Simulation summary

formula, space group, theory, electron effective mass [m_e]
Zn7S2Se3Te2, R3m, PBEsol, 0.10